Calculated properties

Formula; Symmetry; Case; Method; Remark; Result
Ga4Au3PdY2; P-4m2; -; r2SCAN meta-GGA; -; "occupation n_4s per Ga atom 1.2; band center ε_4s − E_F of occupied Ga states -6.93 eV; occupation n_4p per Ga atom 2.4; band center ε_4p − E_F of occupied Ga states -3.35 eV"
AgCsC2; P42/mmc; -; HSE12s; -; computed band gap 3.6 eV
K2NiF4-type Ca2SiO4; -; yttrium at the calcium position, substituted fraction x = 1/10; r2SCAN meta-GGA; -; "cell length a 3.558 Å; unit cell dimension c 11.70 Å; average distance from the impurity site to the 9 nearest atoms 2.457 Å; change in average atomic volume 0.036 %"
Ni8MgSc3; R3m; -; r2SCAN meta-GGA; -; "volume-normalised absorption cross-section of a small spherical particle in water over 400–700 nm 18 μm²/μm³; volume-normalised absorption cross-section of a small spherical particle in water over 700–1350 nm 3.8 μm²/μm³"
Pb6B10O21; P-1; fluorine at the oxygen position, Wyckoff position 2i (0.45, 0.78, 0.47); r2SCAN with HSE06 band edges; -; "unpaired electron count at charge +1 0.00; unpaired electron count at charge 0 1; unpaired electron count at charge -1 0.00"
Ba(PF6)F; P-1; Na on Ba's site; r2SCAN with HSE06 band edges; further charges may be stable; "zero-phonon energy for electron capture at a centre of charge 0 5.78 eV; d_FC (electron capture, initial charge state 0) 2.93 eV; average phonon energy ⟨ħω⟩ for electron trapping at a defect of charge 0 45 meV; lower limit on the Huang–Rhys factor for electron capture by a center of charge 0 64.5; classical barrier for nonradiative electron capture in the 0 charge state 0.69 eV; PL peak position for radiative electron capture by the 0 charge state 2.85 eV"
VLaN3; P1; -; r2SCAN meta-GGA; -; "elastic tensor component C44 49.7 GPa; elastic tensor component C55 91.2 GPa; elastic tensor component C66 80.9 GPa; elastic tensor component C14 7.5 GPa; elastic tensor component C15 20.1 GPa; elastic tensor component C16 8.3 GPa"
HfNpN2Te; P21/m; -; r2SCAN shifted to the HSE06 gap; -; "static refractive index n(0) 3.12; electronic dielectric constant 9.74; refractive index at 589 nm 3.58; optical birefringence (λ → ∞) 0.244; optical anisotropy Δn (589 nm) 0.419; absorption threshold for vertical transitions at α = 1 μm⁻¹ 1.66 eV"
GaIn2As3; I-4m2; temp. 600 K; r2SCAN+rVV10; -; "100 × F_cubic/F_harmonic at classical thermal displacements 24; percent of heat-carrying phonon scattering due to four-phonon processes 26; percentage of κ_lat carried by phonon coherences 2"
AlGa2Nb(001) surface; I-4m2; terminated by GaAl over NbGa; r2SCAN meta-GGA; -; E_vac − E_F 4.3 eV
PbCu2MgTe4; I-42m; -; DFT-LDA; -; lowest optical phonon frequency at Γ (imaginary shown as negative) 38.02 1/cm
Cu4SrS3(010) surface; Cmcm; terminated by Sr over 2 S, from the bulk band edges; r2SCAN meta-GGA; -; conduction band minimum below the vacuum level 3.1 eV
CdPb3Te4; Amm2; -; HSE06 hybrid DFT; -; CBM effective mass 0.33 m0
Cu2SrBaAs2; P-3m1; -; r2SCAN meta-GGA; -; "L* value 71; a* (CIELAB colour) -1; colour coordinate b* -1; C* (CIELAB color) 1"
Fe3Ti2As2; R3m; -; r2SCAN meta-GGA; -; highest infrared-active longitudinal optical mode frequency 389 1/cm
CrAlNiO4; P41; temp. 600 K; r2SCAN+U; -; "a-axis lattice thermal conductivity of a single 100 nm grain 3.9 W/(m K); lattice contribution to the thermal conductivity along b within one grain of size 100 nm 3.9 W/(m K); phonon thermal conductivity in the c direction inside one 100 nm grain 4.4 W/(m K)"
TiSrBaSe4; P21/m; -; r2SCAN meta-GGA; -; enthalpy of formation -1.9 eV per atom
Pt3Sc2Si2; Pbam; -; r2SCAN meta-GGA; -; "avg. Bader charge (Sc) 1.68 e; avg. Bader charge (Pt) -1.53 e; avg. Bader charge (Si) 0.62 e"
BiInO3; Pna21; electrons; HSE06 + SOC; -; "thermopower S with 1e+18 carriers/cm³ at 900 K -774 μV K⁻¹; thermopower S with 1e+19 carriers/cm³ at 900 K -576 μV K⁻¹; thermopower S with 1e+20 carriers/cm³ at 900 K -378 μV K⁻¹; thermopower S with 1e+21 carriers/cm³ at 900 K -183 μV K⁻¹"
MoHgO4; I41/a; -; r2SCAN meta-GGA; -; "shear elastic modulus 13 GPa; Young modulus 37 GPa"
BiNi2Y5(110) surface; I4/mcm; terminated by Y2Bi2 over 2 Y and, on the other side, terminated by 2 Y over Ni; r2SCAN meta-GGA; -; "average surface formation energy 1.08 J m⁻²; mean surface stress (f_xx + f_yy)/2 (tension positive) 1.7 N/m"
Li4CuZnGa2; P-4m2; -; r2SCAN meta-GGA; -; "bare conduction-electron plasma energy E_p 7.36 eV; minimum unscreened ħω_p over polarizations 7.11 eV; lowest bulk plasmon energy 2.74 eV; above-plasmon transparency window width 0.00 eV; plasmonic figure of merit −ε′/ε″ at 633 nm 5.4; solar absorptivity of the opaque material 19 %"
ZnCd4O5; I4; p-type carriers; r2SCAN + SOC; The undoped crystal's own electrons and holes change the coefficient by 10 μV/K or more up to 10¹⁹ per cm³ at 300 K, up to 10²⁰ at 600 K and up to 10²⁰ at 900 K, and the second set's often at heavier doping and lower temperature too. Those values, of which some even have their sign reversed, hang on the gap, and on giving electrons and holes the same relaxation time. r2SCAN usually makes a gap too narrow. HSE06 gives these bands a gap of 1.05 eV; "peak τ-scaled power factor σS²/τ at 300 K 61 ×10¹⁰ W/(m K² s); peak τ-scaled power factor σS²/τ at 600 K 110 ×10¹⁰ W/(m K² s); peak τ-scaled power factor σS²/τ at 900 K 130 ×10¹⁰ W/(m K² s)"
Bi6MnTe10; R-3m; at 300 K; r2SCAN+rVV10; -; "lattice thermal conductivity 1.3 W/(m K); lattice contribution to thermal conductivity in the isotopically pure limit 1.3 W/(m K); lattice thermal conductivity κ_L for 100 nm grains 1.0 W/(m K); phonon thermal diffusivity D_ph 1.1 mm²/s; C_V/V 1.21 MJ/(m³ K); heat-capacity-weighted phonon–phonon linewidth in per cent of frequency 2.6"
PdGeTeS2; C2/m; -; r2SCAN+rVV10; -; "elastic tensor component C11 35.6 GPa; elastic tensor component C12 12.4 GPa; elastic tensor component C13 11.4 GPa; elastic tensor component C22 114 GPa; elastic tensor component C23 21.0 GPa; elastic tensor component C33 35.6 GPa"
trigonal Ti2C; R-3m; -; r2SCAN meta-GGA; -; "avg. Bader charge (Ti) 1.11 e; avg. Bader charge (C) -2.23 e"
Ni10RhCo; I4/mmm; shear strain of +0.75% between the [001] and [110] directions; DFT (PBEsol); -; total magnetic moment per atom 0.7 μ_B/atom
Ba4Sr3; P6/mmm; -; r2SCAN meta-GGA; -; average volume per atom 66 Å3/atom
BaSc(AsO4)2; C2/m; -; r2SCAN meta-GGA; -; "effective mass m_n* for electrons 2° away from [101] 0.96 m0; electron effective mass along [010] 8.4 m0; effective mass m_n* for electrons 18° away from [10−1] 11 m0"
Sc3S2; R-3m; -1.2% uniaxial strain along [0001]; HISS; -; density of states within about 0.2 eV of the Fermi energy 0.534 states/eV per atom
ZnPt4Pd3; C2/m; -; r2SCAN meta-GGA; -; "elastic tensor component C11 308 GPa; elastic tensor component C12 160 GPa; elastic tensor component C13 167 GPa; elastic tensor component C22 339 GPa; elastic tensor component C23 180 GPa; elastic tensor component C33 332 GPa"
GaRhGd; C2/m; -; DFT (PBEsol); -; enthalpy of formation -0.8 eV per atom